Computed values

Crystal	Symmetry	Method	Real part of the dielectric constant at a wavelength of 633 nm	Imaginary part of the dielectric function at 633 nm
Pt₄La₂Ge₃Si	No. 115	r2SCAN	-2.1	13
GeSe	No. 166	r²SCAN+rVV10	17	11
Sc₆C₂NS₂	No. 12	r2SCAN	9.4	7.4
ZrCuSn	Pnma	r2SCAN	5.8	17
AlTa₄C₂As	No. 187	r2SCAN	4.8	20
IrNiBaGe₂	No. 119	r2SCAN	-4.0	16
AlPd₁₅Hf₄	No. 123	r2SCAN	25	33
Al₄ZrLa	No. 216	r2SCAN	3.8	33
RhNiMgSb	No. 216	r2SCAN	5.3	11
BaZn3	Pmmn	r2SCAN	-5.4	11
Ga₈Y₃	No. 12	r2SCAN	7.0	26
Al₃CuPt₄Ca₂	No. 115	r2SCAN	-8.8	17
Ta₃O₂	No. 39	r2SCAN	11	23
Hf3Zr2In2	C2/m	r2SCAN	-0.56	23
Al₂FeY₆	No. 189	r2SCAN	-1.5	12
SrPtAgAl5	Imm2	r2SCAN	1.3	22
AlZn₂Ca	No. 63	r2SCAN	-11	24
Sn₂NbTiSb₂	No. 99	r2SCAN	19	23
IrNi₂Mg	No. 65	r2SCAN	-10	19
Ga₃Ir₄Ti	No. 51	r2SCAN	4.5	23
LaCu2GaAl	I-4m2	r2SCAN	-4.0	17
Pt₅RhSc₄	No. 12	r2SCAN	-0.99	19
Ag₃CuTi₈	No. 123	r2SCAN	-1.4	29
Cu₅Pd₅Sr₂	No. 47	r2SCAN	-2.9	24
Ca2PdAl3	P63/mmc	r2SCAN	-5.3	17
Th₂AsI₂	No. 164	r²SCAN+rVV10	2.0	8.7
MgNb2Rh2	P4/mbm	r2SCAN	3.6	26
RhCoSc₂	No. 225	r2SCAN	-2.2	21
Mo₃P	No. 121	r2SCAN	-1.6	33
Sr5Ge3	I4/mcm	r2SCAN	15	11
GaZn₂MgSr	No. 107	r2SCAN	-7.3	21
Pr5Ru3Al2	I213	r2SCAN	7.1	27